h-boron nitride in P6₃/mmc, no. 194 by r2SCAN+rVV10 => cell volume 35.55 Å³, number of atoms in the cell 4, volume per atom 8.886 Å³
Ti₆HfC₇ in R3̄m, no. 166 by MACE-MPA-0 (machine-learned potential) => cell volume (hexagonal axes) 442.5 Å³, number of atoms in the cell 42, volume per atom 10.53 Å³
cuprite cuprous oxide by PBEsol => cell volume (Z = 2) 75.29 Å³
Y3NiAl5 in P-62m by LDA => cell volume (9 atoms) 171.9 Å³
FeNi in Pm3̄m, no. 221 by MACE-MPA-0 (machine-learned potential) => cell volume 23.50 Å³, number of formula units Z 1
Re₈V in I4/mmm, no. 139 by PET-OMat-S (machine-learned potential) => cell volume (Z = 2) 269.3 Å³, volume per atom 14.96 Å³
TiWGe2Si2 in F222 by HSE06 => cell volume (Z = 4) 348.0 Å³
Cr₆K₂O₁₃ in C2/m, no. 12 by PBE+U => cell volume (Z = 2) 527.5 Å³, volume per atom 12.56 Å³
A-type Y2O3 in P-3m1 by r2SCAN => cell volume 67.71 Å³, number of formula units Z 1
AlIn₂Sb₃ in I4̄m2, no. 119 by PBE => cell volume (12 atoms) 411.3 Å³
orthorhombic beryllium silicon nitride by r2SCAN => cell volume (16 atoms) 133.4 Å³
SnP₄O₁₂ in C2/c, no. 15 by r2SCAN => cell volume 882.0 Å³, number of formula units Z 4, volume per atom 12.97 Å³
SnTiHf₂C₄ in P3m1, no. 156 by SCAN+rVV10 => cell volume 119.4 Å³, number of formula units Z 1
Al₂Ti in P3̄m1, no. 164 by LDA => cell volume (Z = 1) 47.19 Å³
Hg₃Mg₃Se₅Te in P3m1, no. 156 by PET-OMAD-S (machine-learned potential) => cell volume 340.9 Å³, number of atoms in the cell 12
MgNa₂F₄ in I4/mmm, no. 139 by r2SCAN+rVV10 => cell volume 171.2 Å³, number of atoms in the cell 14
ScSbO₄ in Cmmm, no. 65 by PET-OMat-S (machine-learned potential) => cell volume (Z = 2) 147.2 Å³
phospham in C2, no. 5 by r2SCAN => cell volume (40 atoms) 551.6 Å³
Au₃RhBa₇ in Cm, no. 8 by r2SCAN => cell volume (22 atoms) 886.2 Å³
AlInSb₂ in P3m1, no. 156 by BLYP => cell volume 142.0 Å³, number of formula units Z 1, volume per atom 35.50 Å³
Li2PtAl in F-43m by HSE06 => cell volume 217.5 Å³, number of atoms in the cell 16, volume per atom 13.59 Å³
Mg3ZnZr4Rh4 in I4mm by r2SCAN => cell volume (24 atoms) 421.4 Å³, volume per atom 17.56 Å³
TiFe₃Si₂ in P3̄m1, no. 164 by PBEsol => cell volume (Z = 1) 64.97 Å³
WTaHf₂S₄Se₄ in C2/m, no. 12 by r2SCAN+rVV10 => cell volume (24 atoms) 520.7 Å³
PuLaBr₆ in P3̄, no. 147 by PBEsol => cell volume (Z = 2) 467.5 Å³, volume per atom 29.22 Å³
TiCdSb₂ in P3m1, no. 156 by MACE-MPA-0 (machine-learned potential) (remark: doubtful: it relaxed to a cell whose proportions differ from the given one's by over 8%) => cell volume 116.1 Å³, number of formula units Z 1
Ge₆Se₅Te in C2/m, no. 12 by PBEsol => cell volume 532.6 Å³, number of atoms in the cell 24
Cs3Rb2Br2Cl3 in I4/mmm by r2SCAN+rVV10 => cell volume 819.6 Å³, number of atoms in the cell 20
hcp zirconium by r2SCAN => cell volume (2 atoms) 47.01 Å³
MoHfN₂ in P6̄m2, no. 187 by LAK => cell volume 44.80 Å³, number of formula units Z 1, volume per atom 11.20 Å³
Lu4Mn in P-3m1 by r2SCAN => cell volume 132.4 Å³, number of atoms in the cell 5, volume per atom 26.49 Å³
NbAl₂SbO₈ in Cm, no. 8 by r2SCAN => cell volume (Z = 2) 281.9 Å³